IrGeTe4 (P-1) was studied in LDA, where its conventional cell volume (6 atoms) equals 150.2 Å³.

Within PET-OMat-S (machine-learned potential), HfOS (P213, cubic) is found to have a conventional cell volume of 184.5 Å³ and a number of atoms in the cell of 12.

Within GFN1-xTB (tight binding), the cobalt palladium silicide Co3PdSi4 (R3, rhombohedral) is found to have a conventional cell volume (hexagonal axes) of 294.9 Å³ and a number of formula units Z of 3.

the cadmium indium tin oxide Cd2In3Sn3O12 (I213, cubic) was studied in r2SCAN, where its conventional cell volume equals 1062 Å³ and its number of atoms in the cell equals 80.

Within r2SCAN+rVV10, the magnesium telluride MgTe (Fm-3m, cubic) is found to have a conventional cell volume (8 atoms) of 208.0 Å³.

the Mn-Zn compound MnZn3 (P4/mmm, tetragonal) was studied in PBE, where its conventional cell volume (4 atoms) equals 55.48 Å³.

Within PBEsol, Mo4MnFeB4 (P4/m) is found to have a conventional cell volume (10 atoms) of 102.8 Å³.

Within PBE+U, the cadmium cobalt manganese oxide CdCoMn4O8 (F-43m, cubic) is found to have a conventional cell volume of 665.3 Å³ and a number of atoms in the cell of 56.

Within PBEsol, the cadmium yttrium gallium silicide Cd2Y6Ga3Si (I4mm, tetragonal) is found to have a conventional cell volume (24 atoms) of 545.4 Å³ and a volume per atom of 22.73 Å³.

Within PET-OMAD-S (machine-learned potential), GaAlAsBi (Pmc21, orthorhombic) is found to have a conventional cell volume (8 atoms) of 216.0 Å³.

the gallium antimonide GaSb was studied in r2SCAN, where its conventional cell volume equals 230.6 Å³ and its number of formula units Z equals 4.

Within r2SCANh, CaSnO3 (Pnma) is found to have a conventional cell volume of 245.2 Å³, a number of atoms in the cell of 20 and a volume per atom of 12.26 Å³.